First-principles data

Within r2SCAN+rVV10 shifted to the HSE06 gap, monoclinic PSe (C2/m) is found to have a refractive index at 24° from [001] at a wavelength of 589 nm of 2.62, a refractive index at 589 nm in a direction 34° from the a axis of 3.21 and an index of refraction along b at a wavelength of 589 nm of 3.49. Within r2SCAN+U+rVV10 shifted to the HSE06 gap, CsBe2MnCl8 (P-1) is found to have a refractive index at 25° from [001] at a wavelength of 589 nm of 1.60, a refractive index at 589 nm in a direction 6° from the a axis of 1.60 and a n(589 nm) at 32° from the b axis of 1.71. monoclinic AgGeF5 (C2/c) was studied in r2SCAN shifted to the HSE06 gap, where its 589 nm index of refraction with vibration direction approximately normal to (100) equals 1.47, its index of refraction along b at a wavelength of 589 nm equals 1.48 and its refractive index at 9° from [001] at a wavelength of 589 nm equals 1.48. monoclinic tetrafluorophosphorane (P2_1/c) was studied in r2SCAN+rVV10 shifted to the HSE06 gap, where its refractive index at 4° from [001] at a wavelength of 589 nm equals 1.39, its index of refraction along b at a wavelength of 589 nm equals 1.40 and its 589 nm index of refraction with vibration direction approximately normal to (100) equals 1.41. Within r2SCAN+rVV10 shifted to the HSE06 gap, monoclinic B2S2O9 (C2) is found to have a refractive index at 589 nm in a direction 3° from the a axis of 1.62, an index of refraction along b at a wavelength of 589 nm of 1.63 and a n (λ = 589 nm, E nearly ⊥ ab) of 1.65. orthorhombic Ag5PSe4Br2 (Amm2) was studied in r2SCAN+rVV10 shifted to the HSE06 gap, where its a-axis refractive index at 589 nm equals 2.89, its index of refraction along b at a wavelength of 589 nm equals 3.07 and its refractive index n in the crystallographic c direction at λ = 589 nm equals 2.86. Within r2SCAN shifted to the HSE06 gap, monoclinic AmCs2O2F4 (C2/m) is found to have a refractive index at 40° from [001] at a wavelength of 589 nm of 1.56, an index of refraction along b at a wavelength of 589 nm of 1.59 and a refractive index at 589 nm in a direction 40° from the a axis of 1.81. Within r2SCAN+rVV10 shifted to the HSE06 gap, rhombohedral Pa3NaRb4Se8 (R-3m) is found to have a RI at 589 nm (polarization ⊥ c) of 2.43 and a refractive index n in the crystallographic c direction at λ = 589 nm of 2.37. rhombohedral NbCu3Te3S (R3m) was studied in r2SCAN+rVV10 shifted to the HSE06 gap, where its RI at 589 nm (polarization ⊥ c) equals 3.74 and its refractive index n in the crystallographic c direction at λ = 589 nm equals 3.48. Within r2SCAN+rVV10 shifted to the HSE06 gap, triclinic C13H12FNO4 (P-1) is found to have a n(589 nm) at 23° from the b axis of 1.49, a refractive index at 17° from [001] at a wavelength of 589 nm of 1.84 and a refractive index at 589 nm in a direction 44° from the a axis of 2.13. Within r2SCAN shifted to the HSE06 gap + spin-orbit coupling, orthorhombic ordered Hg0.5Zn0.5Te (Pna2_1) is found to have an a-axis refractive index at 589 nm of 3.31, an index of refraction along b at a wavelength of 589 nm of 3.35 and a refractive index n in the crystallographic c direction at λ = 589 nm of 3.38. triclinic C5H11Cl3GaN (P-1) was studied in r2SCAN+rVV10 shifted to the HSE06 gap, where its n(589 nm, E nearly ⊥ ac) equals 1.61, its refractive index at 32° from [001] at a wavelength of 589 nm equals 1.64 and its refractive index at 589 nm in a direction 38° from the a axis equals 1.65. orthorhombic TaNpCsO6 (Imma) was studied in r2SCAN shifted to the HSE06 gap, where its a-axis refractive index at 589 nm equals 2.15, its index of refraction along b at a wavelength of 589 nm equals 2.13 and its refractive index n in the crystallographic c direction at λ = 589 nm equals 2.12. monoclinic Cd2BiNaCl8 (P2/m) was studied in r2SCAN+rVV10 shifted to the HSE06 gap, where its refractive index at 38° from [001] at a wavelength of 589 nm equals 1.99, its refractive index at 589 nm in a direction 38° from the a axis equals 2.00 and its index of refraction along b at a wavelength of 589 nm equals 2.02. Within r2SCAN+U shifted to the HSE06 gap, monoclinic Ni2CaO4 (P2/c) is found to have a refractive index at 589 nm normal to the ab plane of 2.30, an a-axis refractive index at 589 nm of 2.59 and an index of refraction along b at a wavelength of 589 nm of 2.65. Within r2SCAN shifted to the HSE06 gap + spin-orbit coupling, tetragonal PaBaCsO4 (I4mm) is found to have a RI at 589 nm (polarization ⊥ c) of 1.89 and a refractive index n in the crystallographic c direction at λ = 589 nm of 1.97. hexagonal beryllium polonide (P6_3mc) was studied in r2SCAN shifted to the HSE06 gap + spin-orbit coupling, where its RI at 589 nm (polarization ⊥ c) equals 3.18 and its refractive index n in the crystallographic c direction at λ = 589 nm equals 3.32. Within r2SCAN shifted to the HSE06 gap, CuAlZrS4 (Imma) is found to have an a-axis refractive index at 589 nm of 2.86, an index of refraction along b at a wavelength of 589 nm of 3.28 and a refractive index n in the crystallographic c direction at λ = 589 nm of 3.26. Within r2SCAN+rVV10 shifted to the HSE06 gap, orthorhombic Sr3GeP4 (Pnma) is found to have an a-axis refractive index at 589 nm of 4.01, an index of refraction along b at a wavelength of 589 nm of 2.83 and a refractive index n in the crystallographic c direction at λ = 589 nm of 3.84. monoclinic C9H13ClCuN2O3 (P2_1) was studied in r2SCAN+rVV10 shifted to the HSE06 gap, where its refractive index at 589 nm in a direction 30° from the a axis equals 1.55, its index of refraction along b at a wavelength of 589 nm equals 1.78 and its refractive index at 27° from [001] at a wavelength of 589 nm equals 1.78. Within r2SCAN+rVV10 shifted to the HSE06 gap, BaTaSbS6 (P312) is found to have a RI at 589 nm (polarization ⊥ c) of 3.30 and a refractive index n in the crystallographic c direction at λ = 589 nm of 2.93. monoclinic Fe2Cs8O7 (P2_1/c) was studied in r2SCAN+U shifted to the HSE06 gap, where its refractive index at 45° from [001] at a wavelength of 589 nm equals 1.92, its index of refraction along b at a wavelength of 589 nm equals 1.92 and its refractive index at 589 nm in a direction 16° from the a axis equals 1.96. trigonal ScPbKBr6 (P-31c) was studied in r2SCAN shifted to the HSE06 gap + spin-orbit coupling, where its RI at 589 nm (polarization ⊥ c) equals 2.03 and its refractive index n in the crystallographic c direction at λ = 589 nm equals 1.93. Within r2SCAN+rVV10 shifted to the HSE06 gap, C14H10N6 (P-1) is found to have a n(589 nm) at 29° from the b axis of 1.74, a refractive index at 46° from [001] at a wavelength of 589 nm of 1.93 and a refractive index at 589 nm in a direction 34° from the a axis of 2.00. LaCuO3 (Pbcm) was studied in r2SCAN shifted to the HSE06 gap, where its a-axis refractive index at 589 nm equals 2.27, its index of refraction along b at a wavelength of 589 nm equals 2.47 and its refractive index n in the crystallographic c direction at λ = 589 nm equals 2.88. FrAuH2 (R-3m) was studied in r2SCAN+rVV10 shifted to the HSE06 gap, where its RI at 589 nm (polarization ⊥ c) equals 2.06 and its refractive index n in the crystallographic c direction at λ = 589 nm equals 2.10. RbYPo2 (R-3m) was studied in r2SCAN+rVV10 shifted to the HSE06 gap, where its RI at 589 nm (polarization ⊥ c) equals 3.28 and its refractive index n in the crystallographic c direction at λ = 589 nm equals 2.84. Within r2SCAN+rVV10 shifted to the HSE06 gap, triclinic C16H14O4S2 (P-1) is found to have a n(589 nm) at 44° from the b axis of 1.75, a refractive index at 589 nm in a direction 41° from the a axis of 1.90 and a refractive index at 35° from [001] at a wavelength of 589 nm of 2.07. RbPtPaS3 (Cmcm) was studied in r2SCAN+rVV10 shifted to the HSE06 gap, where its a-axis refractive index at 589 nm equals 3.15, its index of refraction along b at a wavelength of 589 nm equals 2.68 and its refractive index n in the crystallographic c direction at λ = 589 nm equals 4.74. Within r2SCAN+U shifted to the HSE06 gap, monoclinic BaCo3P4O14 (P2_1/c) is found to have an index of refraction along b at a wavelength of 589 nm of 1.70, a refractive index at 589 nm in a direction 36° from the a axis of 1.71 and a refractive index at 13° from [001] at a wavelength of 589 nm of 1.73. monoclinic UY2Ca3As6 (C2/m) was studied in r2SCAN+rVV10 shifted to the HSE06 gap, where its n (λ = 589 nm, E nearly ⊥ ab) equals 4.50, its index of refraction along b at a wavelength of 589 nm equals 4.98 and its refractive index at 589 nm in a direction 7° from the a axis equals 5.09. Within r2SCAN shifted to the HSE06 gap, CaCuF4 (Pnc2) is found to have an a-axis refractive index at 589 nm of 1.52, an index of refraction along b at a wavelength of 589 nm of 1.52 and a refractive index n in the crystallographic c direction at λ = 589 nm of 1.50.